Q: What does the study of a defect (r2SCAN, against HSE06's band edges) give for copper-site nickel (Ni_{Cu}) in LiCuMgSnS4 (space group I-4)?
A: The defect formation energy at mid-gap under the most favorable growth conditions is 0.71 eV.

Q: What does r2SCAN+U give for Mn2Ti3Sn(PO4)6 (space group R3)?
A: The V/N is 13 Å³/atom.

Q: What does r2SCAN+U give for Cs3NiF7 (space group P4/mbm)?
A: The splitting of the top two valence bands is 0.00 eV.

Task: estimate the r2SCAN result for Cu2PtSi (space group Imm2).
Answer: small-sphere absorption in water over the 400–700 nm range 19 μm²/μm³ and small-sphere absorption in water over the 700–1350 nm range 5.1 μm²/μm³

Q: What does r2SCAN give for Ba2SrCaPd (space group P4/mmm)?
A: The 450 nm reflectance is 35 %, the 550 nm reflectance is 57 %, the 633 nm reflectance is 61 % and the 650 nm reflectance is 60 %.

Task: estimate the r2SCAN with HSE06 band edges result for an arsenic monovacancy (V_{As}) in CuAl3As2Se2 (space group P-4m2) (remark: further charges may be stable).
Answer: (+1/-1) CTL above the VBM 0.95 eV, (+1/-1) CTL below the CBM 1.08 eV, (-1/-2) CTL above the VBM 1.95 eV and (-1/-2) CTL below the CBM 0.08 eV

Task: estimate the PBEsol result for a neutral ruthenium monovacancy (V_{Ru}) (next to 6 Hf and 2 Zr) in ordered Hf0.75Zr0.25Ru (space group Pmmm) (relative to the pure elements, supercell of 32 atoms).
Answer: defect formation energy 2.2 eV

Task: estimate the r2SCAN+rVV10 result for Pt2SeS3 (space group C2/m).
Answer: exfoliation energy per unit area 18.9 meV/Å², E_exfoliation 69 meV/atom and interlayer binding energy for an energetically more favourable stacking 21.5 meV/Å²

Q: What does r2SCAN give for CaAuAl3 (space group I4mm)?
A: The avg. Im ε_inter for λ from 800 to 2500 nm is 21.

Task: estimate the r2SCAN+rVV10 with HSE06 band edges result for antisite yttrium on the cadmium sublattice (Y_{Cd}) in CsYCdSe3 (space group Cmcm) (growth conditions giving the lowest defect formation energy) (remark: further charges may be stable).
Answer: E_f(q = +1, EF = E_VBM) -0.07 eV and E_f(q = -1, EF = E_VBM) 5.47 eV

Q: What does r2SCAN give for ScMgIn6 (space group P4/mmm)?
A: The wavelength of the reflectance dip is 430 nm and the reflectivity at the dip wavelength is 71 %.

Q: What does HSE06 give for Li2OsO5 (space group Cc)?
A: The calculated smallest direct gap is 2.99 eV, the calculated E_gap with SO coupling is 2.82 eV and the calculated direct band gap with SOC is 2.89 eV.